Calculated properties

SCAN predicts that In4B2P3As3 (P3m1) has a unit cell volume (Z = 1) of 263.8 Å³ and a volume per atom of 21.98 Å³.
r²SCAN gives LaIrC₂ (P4₁) a volume of the unit cell of 244.5 Å³ and a number of formula units Z of 4.
r²SCAN gives Ca₂Pd₂Al (C2/c) a volume of the conventional unit cell of 433.2 Å³ and a number of formula units Z of 4.
r²SCAN gives NbSn (P2₁3) a volume of the conventional unit cell (Z = 4) of 161.5 Å³.
rVV10 gives NbOIBr (P1) a conventional cell volume of 206.5 Å³ and a number of formula units Z of 2.
MACE-MPA-0+D3(BJ) (machine-learned potential) gives ScSbO₃ (R3m) a unit cell volume (hexagonal axes, 15 atoms) of 223.6 Å³ and a volume per atom of 14.91 Å³.
PET-OMat-S (machine-learned potential) predicts that Sc₂Cu₄AlGa₅ (Cmmm) has a volume of the unit cell of 380.4 Å³ and a number of atoms in the cell of 24.
PET-OMAD-S (machine-learned potential) predicts that GeSi₆C₇ (R3m) has a unit cell volume (hexagonal axes, 42 atoms) of 443.7 Å³.
MACE-MPA-0 (machine-learned potential) gives SnS₂ (Fd3̄m) a unit-cell volume of 1145 Å³ and a number of formula units Z of 16.
GGA-PBEsol predicts that Mn₂Cu₉Sb (P4/mmm) has a cell volume (12 atoms) of 152.9 Å³.
HSE12s predicts that BaCaSb (P4/nmm) has a volume of the conventional unit cell (Z = 2) of 225.0 Å³.
r2SCAN+SOC predicts that Zr₃C₂ (R3̄c) has a unit cell volume (hexagonal axes, 30 atoms) of 464.5 Å³.